Computed values

With DFT-r2SCAN, we obtain for triclinic Sn7Nb12O44 (space group P-1, triclinic) a magnetization M of 0.00 Bohr magnetons per atom.

Calculations on tetragonal La3YCu2O8 (space group P4mm, tetragonal) with DFT-r2SCAN yield a magnetization M of 0.00 Bohr magnetons per atom.

With r2SCAN+rVV10, we obtain for tetragonal stannic selenide (SnSe2) (space group I-42d, tetragonal) a magnetization M of 0.00 Bohr magnetons per atom.

Calculations on trigonal MgMnTeO6 (space group P312, trigonal) with r2SCAN+U yield a magnetization M of 0.00 Bohr magnetons per atom.